DFT results

Calculations on IrSbAs in P2<sub>1</sub>/c, #14 with r²SCAN+rVV10 yield a volume of the conventional unit cell of 237.4 Å³ and a number of formula units Z of 4.

Calculations on ZnAuPdBa in R3m, #160 with r2SCAN meta-GGA yield a cell volume V (hexagonal axes, Z = 3) of 293.2 Å³.